First-principles data

1. In<sub>5</sub>Ag<sub>3</sub> (Pmmm): PBEsol cell volume V 169.7 Å³, number of formula units Z 1